Computed values

crystal  symmetry  method  remark  result  measured
Ag2SiSe3  Imm2  DFT-r2SCAN  -  mass per unit volume 5.395 g cm⁻³; average nearest-neighbor distance 2.399 Å; a-axis lattice constant 3.882 Å; lattice parameter b 12.08 Å; unit cell dimension c 6.312 Å; ⟨d⟩ from the Ag site to its 4 NNs 2.650 Å  -
LiCu  Pm-3m  DFT-r2SCAN  -  mass per unit volume 4.73 g cm⁻³; decomposition energy (negative if stable) 126 meV/atom; atomization energy per atom 2.64 eV atom⁻¹; electronic density of states at the Fermi level N(EF) 0.29 per eV per atom  -
Ni2Pd7Te  C2/m  DFT-r2SCAN  -  mass per unit volume 11.00 g cm⁻³; decomposition energy (negative if stable) 70 meV/atom; atomization energy per atom 4.09 eV atom⁻¹; electronic density of states at the Fermi level N(EF) 0.70 per eV per atom  -
amorphous SiAsSe (atomic ratio Si:As:Se = 37:33:30)  -  r2SCAN+rVV10  a learned potential made the glass  mass density ρm 3.720 g cm⁻³; Young's modulus (Y) 33.174 GPa; average coordination number Z 3.057; avg. bond length 2.368 Å; formation energy -0.114 eV atom⁻¹  -
Al3B2  R-3m  DFT-r2SCAN  -  mass per unit volume 2.89 g cm⁻³; decomposition energy (negative if stable) 57 meV/atom; atomization energy per atom 4.61 eV atom⁻¹; electronic density of states at the Fermi level N(EF) 0.26 per eV per atom  -
Ti3Ca2 glass  -  DFT-r2SCAN  a learned potential made the glass; the alloy has partly unmixed  dens. 2.73 g cm⁻³  -
FeTaC glass (atomic ratio Fe:Ta:C = 71:20:9)  -  DFT-r2SCAN  a learned potential made the glass  mass density ρm 10.182 g cm⁻³; average coordination number Z 12.085; avg. bond length 2.618 Å; formation energy 0.152 eV atom⁻¹  -
InZrF5  C2/c  DFT-r2SCAN  -  mass per unit volume 3.88 g cm⁻³  -
ScRhV2O8  Pnnm  r2SCAN+U  -  mass per unit volume 4.21 g cm⁻³; decomposition energy (negative if stable) 13 meV/atom  -
VTaCB  P-6m2  DFT-r2SCAN  -  mass per unit volume 8.442 g cm⁻³; average nearest-neighbor distance 2.122 Å; a-axis lattice constant 3.676 Å; unit cell dimension c 4.281 Å; ⟨d⟩ from the B site to its 5 NNs 2.130 Å  -
In4N2PBi  P3m1  DFT-r2SCAN  -  mass per unit volume 6.641 g cm⁻³; average nearest-neighbor distance 2.372 Å; a-axis lattice constant 3.583 Å; unit cell dimension c 16.36 Å; ⟨d⟩ from the Bi site to its 4 NNs 3.424 Å  -
CrMnRu  Imma  DFT-r2SCAN  -  mass per unit volume 9.43 g cm⁻³  -
TaCoSi2  P4/nmm  DFT-r2SCAN  -  mass per unit volume 9.21 g cm⁻³; decomposition energy (negative if stable) 167 meV/atom; atomization energy per atom 5.89 eV atom⁻¹; electronic density of states at the Fermi level N(EF) 0.24 per eV per atom  -
B33 ZrNi  Cmcm  DFT-r2SCAN  -  mass per unit volume 7.53 g cm⁻³; decomposition energy (negative if stable) -69 meV/atom; atomization energy per atom 5.61 eV atom⁻¹; electronic density of states at the Fermi level N(EF) 0.49 per eV per atom  cohesive energy 5.88 eV per atom (B33 (CrB type))
Ca2CuScO3Se  P4/nmm  DFT-r2SCAN  -  mass per unit volume 4.35 g cm⁻³  -
Bi2PoO2  I4/mmm  DFT-r2SCAN  -  mass per unit volume 10.37 g cm⁻³; decomposition energy (negative if stable) 35 meV/atom; atomization energy per atom 3.36 eV atom⁻¹; electronic density of states at the Fermi level N(EF) 0.07 per eV per atom  -
Ag2InAlTe4  I-4  rev-vdW-DF2  -  mass per unit volume 5.56 g cm⁻³; decomposition energy (negative if stable) 1 meV/atom  -
amorphous GeSbTeS (atomic ratio Ge:Sb:Te:S = 16:19:22:43)  -  r2SCAN+rVV10  a learned potential made the glass  dens. 4.18 g cm⁻³  -
Y6C3Se2  C2/m  DFT-r2SCAN  -  mass per unit volume 5.12 g cm⁻³; decomposition energy (negative if stable) -1 meV/atom; atomization energy per atom 5.92 eV atom⁻¹; electronic density of states at the Fermi level N(EF) 0.34 per eV per atom  -
CaGeN  P-3m1  DFT-r2SCAN  -  mass per unit volume 3.83 g cm⁻³; decomposition energy (negative if stable) 56 meV/atom; atomization energy per atom 4.34 eV atom⁻¹; electronic density of states at the Fermi level N(EF) 0.02 per eV per atom  -
BeGeN2  Pmc21  DFT-r2SCAN  -  mass per unit volume 4.93 g cm⁻³; decomposition energy (negative if stable) -168 meV/atom; atomization energy per atom 5.06 eV atom⁻¹  -
amorphous As8Se56Te36  -  r2SCAN+rVV10  -  mass density ρm 4.916 g cm⁻³; Young's modulus (Y) 15.515 GPa; average coordination number Z 2.183; avg. bond length 2.549 Å  -
MgSi2B12  C2/m  DFT-r2SCAN  -  mass per unit volume 2.48 g cm⁻³; decomposition energy (negative if stable) -27 meV/atom; atomization energy per atom 5.82 eV atom⁻¹  -
SrLa2Re4O12  Pm  DFT-HSE06  -  mass per unit volume 8.89 g cm⁻³; decomposition energy (negative if stable) 96 meV/atom  -
ZrAuCu glass (atomic ratio Zr:Au:Cu = 71:19:10)  -  DFT-r2SCAN  a learned potential made the glass  dens. 8.61 g cm⁻³  -
Ca2Pt4Al3  Cmce  DFT-r2SCAN  -  mass per unit volume 9.78 g cm⁻³; decomposition energy (negative if stable) 9 meV/atom; atomization energy per atom 5.29 eV atom⁻¹; electronic density of states at the Fermi level N(EF) 0.34 per eV per atom  -
amorphous In23.4Zn20.8O55.8  -  r2SCAN+rVV10  a learned potential made the glass  mass density ρm 6.404 g cm⁻³; Young's modulus (Y) 102.878 GPa; mean coordination of the cations 4.926; avg. bond length 2.088 Å; formation energy -1.672 eV atom⁻¹  -
amorphous Co60Si20Zr12Mo8  -  DFT-r2SCAN  a learned potential made the glass  dens. 7.81 g cm⁻³  -
InNbF8  P2/c  r2SCAN+rVV10  -  mass per unit volume 4.29 g cm⁻³; decomposition energy (negative if stable) 25 meV/atom; atomization energy per atom 4.78 eV atom⁻¹  -
TbHI2  R3m  DFT-r2SCAN  -  mass per unit volume 6.13 g cm⁻³; decomposition energy (negative if stable) -41 meV/atom  -
Li3PbTe  R-3m  r2SCAN+rVV10  -  mass per unit volume 4.92 g cm⁻³; decomposition energy (negative if stable) 68 meV/atom; atomization energy per atom 2.85 eV atom⁻¹  -
Hf3GaC2  R-3m  DFT-r2SCAN  -  mass per unit volume 11.61 g cm⁻³; decomposition energy (negative if stable) 13 meV/atom; atomization energy per atom 7.13 eV atom⁻¹; electronic density of states at the Fermi level N(EF) 0.19 per eV per atom  -